At the GGA-PBEsol level, PbMoF6 [R-3m, #166] shows a volume of the conventional unit cell (hexagonal axes, 24 atoms) of 329.5 Å³ and a volume per atom of 13.73 Å³.
At the r2SCAN+rVV10 level, NaBeF3 (sodium trifluoroberyllate) [Pbcm, #57] shows a volume of the conventional unit cell of 203.8 Å³, a number of formula units Z of 4 and a volume per atom of 10.19 Å³.
At the rigid-ion Morse (force field) level, ZnZrO3 [R3c] shows a volume of the conventional unit cell (hexagonal axes) of 346.2 Å³ and a number of formula units Z of 6.
At the r²SCAN level, PdRh2Zn [I-4m2, #119] shows a volume of the conventional unit cell of 111.0 Å³ and a number of atoms in the cell of 8.
At the r2SCAN+rVV10 level, rhombohedral Sb [R-3m] shows a volume of the conventional unit cell (hexagonal axes, 6 atoms) of 184.0 Å³.
According to r²SCAN, Ba2CeSnO6 [Fm-3m, #225] has a volume of the conventional unit cell (Z = 4) of 630.2 Å³ and a volume per atom of 15.76 Å³.
At the HSE level, NaSe (sodium diselenide) [P-1, #2] shows a volume of the conventional unit cell of 114.3 Å³ and a number of atoms in the cell of 4.
According to r²SCAN, M'-lutetium tantalate [P2/c, #13] has a volume of the conventional unit cell (12 atoms) of 143.4 Å³.